cubic Li₂AgBi [F4̄3m] by G0W0 from HSE06 with spin-orbit coupling → E_inv (G0W0, negative for inverted bands) -1.13 eV, G0W0 class margin 1.13 eV
α-PbO2 [Pbcn] by G0W0 from HSE06 with spin-orbit coupling → E_inv (G0W0, negative for inverted bands) 0.38 eV, G0W0 class margin 0.38 eV